Simulation summary

compound; space group; case; functional; remark; result
SrMoFeP₂; I4̄m2; -; PBEsol; -; volume 17.8 Å³ per atom
BaSr₄Pd; C2/c; -; r²SCAN; -; "shear modulus 7.9 GPa; Young's modulus 19.5 GPa; Poisson ratio 0.24; density 3.32 g/cm³; hydrostatic bulk modulus 12.1 GPa; universal anisotropy index 0.74"
La₃FeBi; R3m; -2% (0001) biaxial strain; MACE-MPA-0 (machine-learned potential); -; lowest optical phonon at the zone centre (negative if imaginary) 49.55 cm⁻¹
Mg₂SnTe₃; Immm; -; LDA; -; lowest optical phonon at the zone centre (negative if imaginary) 56.39 cm⁻¹
HfTi₂; P6/mmm; -; revTPSS; -; volume 18.5 Å³ per atom
MgZrCuZn; F4̄3m; -; r²SCAN; -; "nearest neighbours (Mg–Cu) 2.79 Å; nearest neighbours (Mg–Zn) 2.79 Å; nearest neighbours (Zr–Cu) 2.79 Å"
BiAlIrO₆; P3̄1c; -; r²SCAN; -; "energy above hull 24 meV/atom; cohesive energy 4.94 eV/atom; density 7.99 g/cm³; formation energy with spin-orbit coupling -1.550 eV/atom"
Pt₂Zn₃; C2/m; -; r²SCAN; -; "mean Bader basin volume (Pt) 19.1 Å³; mean Bader basin volume (Zn) 11.1 Å³"
Ag3SbSe2S2; C2; holes; HSE06 with spin–orbit coupling; -; "Seebeck coefficient at 300 K (doping 1e+18 per cm³) 436 μV/K; Seebeck coefficient at 300 K (doping 1e+19 per cm³) 246 μV/K; Seebeck coefficient at 300 K (doping 1e+20 per cm³) 109 μV/K; Seebeck coefficient at 300 K (doping 1e+21 per cm³) 72 μV/K"
In₂Ga₂N₃As; R3m; -; PET-OMAD-S (machine-learned potential); -; bulk modulus 112 GPa
ZnMn₂F₆; P4₂/mnm; at a temperature of 300 K; r²SCAN+U; -; "frequency below which heat is carried in 100 nm grains (50%) 87 cm-1; frequency below which heat is carried in 100 nm grains (90%) 207 cm-1"
RbYGeS₃; P2₁/m; -; r²SCAN+rVV10; -; "mean Bader basin volume (Rb) 27.7 Å³; mean Bader basin volume (Y) 14.2 Å³; mean Bader basin volume (Ge) 17.9 Å³; mean Bader basin volume (S) 33.1 Å³"
La₄SnSbO; Cmcm; -; r²SCAN+rVV10; -; states at Fermi level with spin-orbit coupling 0.57 per eV per atom
MgTiIr₂; Fm3̄m; -; r²SCAN; -; "rms displacement along one axis at 298 K (Mg) 0.065 Å; rms displacement along one axis at 298 K (Ti) 0.058 Å; rms displacement along one axis at 298 K (Ir) 0.054 Å"
La₂N₂S; C2/c; -; r²SCAN; -; "electronic permittivity 8.39; ionic permittivity 17.9; refractive index 2.90; birefringence 0.208; reflectance below the gap 0.237; electronic polarisability 16.3 Å³ per formula unit"
YCo₂NiB; P4/mmm; -; r²SCAN; -; "nearest neighbours (Co–B) 1.99 Å; nearest neighbours (Ni–B) 1.99 Å; nearest neighbours (Y–Co) 2.81 Å"
Ti₆In₂CO; Fm3̄m; -; r²SCAN; -; "reflectance (450 nm) 55 %; reflectance (550 nm) 53 %; reflectance (633 nm) 50 %; reflectance (650 nm) 48 %"
LaYCo₂CSi₂; Cm; -; PBEsol; -; energy of formation -0.68 eV per atom
Cs2SeF2Br2Cl2; Fmmm; -; HSE06; -; calculated band gap 2.92 eV
a-Ag₀.₁₃Ge₀.₁₆Te₀.₇₁; -; -; r²SCAN with HSE06's shift; a learned potential made the glass; refractive index at 1550 nm 5.002
LiHo3Ge2O8F2; C2/c; Er on Ho's site, site 4e at 0 0.71 0.25, in the growth that favours it most; r²SCAN with HSE06 band edges; further charges may be stable; formation energy with Fermi level in mid gap 0.00 eV
FeTiSbO₆; P4₂nm; at a temperature of 600 K; r²SCAN+U; -; "frequency below which heat is carried in 100 nm grains (50%) 108 cm-1; frequency below which heat is carried in 100 nm grains (90%) 292 cm-1"
CrVO4-type titanium(III) phosphate; -; (010) facet, top layer P, then 2 O and 2 O; r²SCAN+U; -; "empty surface states below conduction bottom 1.15 eV; tensile surface stress averaged over directions 1.5 N/m"
Rb₂KSbF₆; R3; -; r²SCAN; -; "electron mass (in the ab plane) 3.4 m_e; electron mass (along c) 1.7 m_e"
LiAsSe₂; Cc; (110) facet; r²SCAN; -; surface energy 0.18 J/m²
Ni₂MnSnO₆; R3; -; r²SCAN+U; -; "mean Bader basin volume (Ni) 8.7 Å³; mean Bader basin volume (Mn) 6.9 Å³; mean Bader basin volume (Sn) 9.9 Å³; mean Bader basin volume (O) 11.3 Å³"
YCoB₄; Pbam; -; r²SCAN; -; "log moment slope with log volume 4.03; hydrostatic bulk modulus 197 GPa"
Ba₂Zn₇Ga; P4̄m2; -; r²SCAN; -; "nearest neighbours (Zn–Zn) 2.59 Å; nearest neighbours (Zn–Ga) 2.61 Å; nearest neighbours (Ba–Zn) 3.46 Å"
Sc4SbTe4; C2/m; (001) surface, ending in Te over Sc, Te and Sc; r²SCAN+rVV10; -; surface energy 0.49 J/m²
a-Hf–O (33.3 at.% Hf and 66.7 at.% O); -; H interstitial (Hᵢ); HSE06; "this method failed its lab check; a learned potential made the glass"; standard deviation over sites of the transition level above valence band (+1/-1) 0.23 eV
Y₂AgGa₃; Cm; -; r²SCAN; -; "nearest neighbours (Ga–Ga) 2.54 Å; nearest neighbours (Ag–Ga) 2.59 Å; nearest neighbours (Y–Ag) 3.07 Å; nearest neighbours (Y–Ga) 3.07 Å"
Li₁₀N₃Br; P6̄m2; -; r²SCAN; -; largest electrons' part of the Pockels coefficient 0.15 pm/V